Calculations on the (100) surface of HgSO3F2 (P21/c) with HSE06, as a correction to r2SCAN+rVV10 yield a surface IP (HSE06, most stable facet) of 9.33 eV and a surface HSE06 electron affinity of 5.91 eV.